Calculated properties

r2SCAN run on U3Si2 (P4/mbm) finished: unit-cell volume (Z = 2) = 218.9 Å³
vdW-DF3-opt1 run on trigonal silver fulminate (AgNCO) (R-3) finished: unit-cell volume (hexagonal axes) = 1151 Å³, number of formula units Z = 18
r2SCAN run on SnTc2Pa (Fm-3m) finished: unit-cell volume = 297.1 Å³, number of atoms in the cell = 16
MACE-MPA-0+D3(BJ) (machine-learned potential) run on IrCuS2 (C2/m) finished: unit cell volume = 263.3 Å³, number of atoms in the cell = 16
r2SCAN+U run on Ni3Zn2F15 (P1) finished: unit cell volume = 221.8 Å³, number of atoms in the cell = 20, volume per atom = 11.09 Å³
r2SCAN+rVV10 run on V2H(PO4) (I41/amd) finished: unit cell volume = 351.0 Å³, number of formula units Z = 4
SevenNet-l3i5 (machine-learned potential) run on FeTlSe2 (C2/m) (remark: not the ground state; doubtful: it relaxed to a cell whose proportions differ from the given one's by over 8%) finished: unit cell volume (Z = 4) = 431.5 Å³
r2SCAN+rVV10 run on ZrLa3Sb5 (P63/mcm) finished: cell volume V = 512.1 Å³, number of atoms in the cell = 18
r2SCAN run on Fe3NiIr4 (I4/mmm) finished: unit cell volume = 209.8 Å³, number of atoms in the cell = 16
PBE run on Mg2BeTeF4 (I-42d) finished: cell volume V (Z = 4) = 722.6 Å³
PET-OMat-S (machine-learned potential) run on ErOF (R-3m) finished: unit cell volume (hexagonal axes, 18 atoms) = 233.3 Å³
r2SCAN run on CaNiSn (P4/nmm) finished: unit cell volume = 134.7 Å³, number of formula units Z = 2
r2SCAN run on Ni3Cm4O9 (C2/m) finished: unit cell volume = 410.9 Å³, number of atoms in the cell = 32
r2SCAN run on VB2 (R-3m) finished: unit cell volume (hexagonal axes) = 149.4 Å³, number of formula units Z = 6
PET-OMAD-S (machine-learned potential) run on ordered IrNiSi0.5Ge1.5 (Pm) finished: unit cell volume = 111.3 Å³, number of atoms in the cell = 8
PET-MAD-S 1.6 (machine-learned potential) run on NbAs (I41md) finished: volume of the conventional unit cell = 140.5 Å³, number of formula units Z = 4